First-principles data

Task: estimate the r²SCAN result for Mg2HgZn2Te5 (I-4m2).
Answer: conventional cell volume 638.3 Å³ and number of formula units Z 2

Task: estimate the rVV10 result for tetragonal HfMn₂Al₄ (I4/mmm).
Answer: conventional cell volume 211.4 Å³ and number of formula units Z 2

Q: What does EAM (force field) give for Co4Pt3Ni (Immm)?
A: The conventional cell volume (16 atoms) is 196.9 Å³ and the volume per atom is 12.31 Å³.

Task: estimate the LDA result for tetragonal CaMnAl₆ (P4/mmm).
Answer: conventional cell volume 145.1 Å³ and number of formula units Z 1

Q: What does r²SCAN give for AlRuGa (Pmmm)?
A: The conventional cell volume is 49.94 Å³ and the number of formula units Z is 1.

Q: What does r2SCAN+rVV10 give for monoclinic ScIn₅S₄ (P2/m)?
A: The conventional cell volume is 2049 Å³ and the number of formula units Z is 8.

Task: estimate the r²SCAN result for monoclinic ZnInGaZrN₄ (Pm).
Answer: conventional cell volume 108.7 Å³ and number of formula units Z 1

Task: estimate the LDA result for rhombohedral SnTiN₂ (R-3m).
Answer: conventional cell volume (hexagonal axes) 141.6 Å³, number of formula units Z 3 and volume per atom 11.80 Å³

Task: estimate the HSE result for rhombohedral La₃Au₃SbP₂H₃ (R3).
Answer: conventional cell volume (hexagonal axes, Z = 3) 676.0 Å³ and volume per atom 18.78 Å³

Q: What does r²SCAN give for B20 RuSi?
A: The conventional cell volume is 104.1 Å³, the number of formula units Z is 4 and the volume per atom is 13.02 Å³.

Q: What does GGA-PBE give for La2Au2SnAs (P-6m2)?
A: The conventional cell volume (6 atoms) is 153.7 Å³.

Task: estimate the r2SCAN+U result for rhombohedral Sr₄MnO₆ (R-3c).
Answer: conventional cell volume (hexagonal axes, 66 atoms) 953.0 Å³

Task: estimate the HSE result for monoclinic Cs₅AuCl₄ (C2/m).
Answer: conventional cell volume (Z = 2) 900.3 Å³

Q: What does PET-OMat-S (machine-learned potential) give for orthorhombic Ru₂V₂CN₃ (Cmmm)?
A: The conventional cell volume is 151.4 Å³ and the number of formula units Z is 2.

Task: estimate the GGA-PBEsol result for tetragonal CuPtCd₄ (P4/mmm).
Answer: conventional cell volume 122.1 Å³ and number of formula units Z 1

Task: estimate the r2SCAN+rVV10 result for rhombohedral Ba₃ScUS₆ (R-3c).
Answer: conventional cell volume (hexagonal axes) 1765 Å³ and number of formula units Z 6